{"compound": "HfZr2TiSe8", "space_group": "I-42m", "method": "DFT (PBEsol)", "unit-cell volume [Å³]": 550.9, "number of formula units Z": 2, "volume per atom [Å³]": 22.96}
{"compound": "UAl₂", "space_group": "Fd3̄m, cubic", "method": "DFT (PBEsol)", "unit-cell volume [Å³]": 441.4, "number of atoms in the cell": 24}
{"compound": "Sc₃ZnC", "space_group": "Pm3̄m, cubic", "method": "DFT (LDA)", "unit cell volume [Å³]": 85.99, "number of formula units Z": 1}
{"compound": "PdSnTe2", "space_group": "P21/m", "method": "PET-OMAD-S (machine-learned potential)", "unit cell volume (Z = 2) [Å³]": 216.3}
{"compound": "Ti₅Co₄Cu", "space_group": "P4/mmm, tetragonal", "method": "DFT (r2SCAN)", "volume of the unit cell (10 atoms) [Å³]": 135.5}
{"compound": "PdNiSn", "space_group": "P4/nmm", "method": "PET-OMat-S (machine-learned potential)", "volume of the conventional unit cell (6 atoms) [Å³]": 97.87}
{"compound": "BaGaSbF", "space_group": "P4/nmm, tetragonal", "method": "DFT (r2SCAN)", "unit cell volume (8 atoms) [Å³]": 199.1}
{"compound": "Ni3N", "space_group": "P6322", "method": "hybrid DFT (HSE06)", "unit cell volume (Z = 2) [Å³]": 76.54, "volume per atom [Å³]": 9.568}